First-principles data

LDA gives WSTe in R3m, #160 a cell volume V (hexagonal axes) of 181.1 Å³ and a number of atoms in the cell of 9.

LDA predicts that cubic Li3Bi in Fm-3m has a cell volume V (Z = 4) of 282.0 Å³.

PET-MAD-S 1.6 (machine-learned potential) gives L12 YIn3 a cell volume V of 98.15 Å³ and a number of formula units Z of 1.

r2SCAN predicts that Hf5Sn2Te3Se9 in Pm, #6 has a cell volume V (19 atoms) of 569.6 Å³.

PET-MAD-S 1.6 (machine-learned potential) predicts that CaBeS4 in P21/c, #14 has a cell volume V (Z = 2) of 224.0 Å³ and a volume per atom of 18.67 Å³.

PBE predicts that Ni3PtSi4 in Pm has a cell volume V of 104.2 Å³, a number of atoms in the cell of 8 and a volume per atom of 13.03 Å³.

vdW-DF-C09 predicts that SrPtWO6 in P312, #149 has a cell volume V of 126.2 Å³ and a number of formula units Z of 1.

r2SCAN+rVV10 gives Hf6Zr2B3Te6 in R-3m a cell volume V (hexagonal axes) of 1065 Å³ and a number of formula units Z of 3.

RPBE predicts that NaLiBa6N2 in P-6m2, #187 has a cell volume V of 415.2 Å³ and a number of formula units Z of 1.

HSE06 predicts that Cu2ZnSiS4 in Pmn21, #31 has a cell volume V (Z = 2) of 293.2 Å³ and a volume per atom of 18.32 Å³.

r2SCAN+U predicts that Fe3Cr2O6 in P-1 has a cell volume V of 114.4 Å³ and a number of formula units Z of 1.

MACE-MPA-0 (machine-learned potential) predicts that Fe4Co3 in R-3m has a cell volume V (hexagonal axes, 21 atoms) of 246.5 Å³.

r2SCAN+U predicts that MgCo2O4 in P4122, #91 has a cell volume V (28 atoms) of 272.4 Å³.

r2SCAN predicts that CaHfPd2 in P4/mmm, #123 has a cell volume V of 80.96 Å³ and a number of formula units Z of 1.

vdW-DF2 gives RuAgRh2 in P3m1, #156 a cell volume V of 65.73 Å³ and a number of formula units Z of 1.

rev-vdW-DF2 gives AgAuF4 in I4/mcm a cell volume V of 360.5 Å³ and a number of atoms in the cell of 24.

PBE predicts that MoRu3 in P-6m2, #187 has a cell volume V of 56.99 Å³ and a number of formula units Z of 1.

MACE-MPA-0 (machine-learned potential) predicts that Pt2Ni2Cu3Ru in I4mm, #107 has a cell volume V of 207.7 Å³ and a number of formula units Z of 2.

PBEsol gives ZrCuSi in P63/mmc, #194 a cell volume V of 92.52 Å³ and a number of formula units Z of 2.

PET-OMat-S (machine-learned potential) gives LaRu3Sn2 in P6/mmm a cell volume V (6 atoms) of 121.9 Å³.

HSE06 predicts that Na2ScH5 in P4/mmm, #123 has a cell volume V of 128.6 Å³ and a number of formula units Z of 1.

PET-OMat-S (machine-learned potential) predicts that InBiSb in P63/mmc has a cell volume V of 183.3 Å³ and a number of formula units Z of 2.

r2SCAN+rVV10 gives Rb2PoBr6 in P42/m a cell volume V of 737.5 Å³ and a number of atoms in the cell of 18.

PBEsol gives K4LiCuAsSb in Cm a cell volume V of 490.4 Å³ and a number of formula units Z of 2.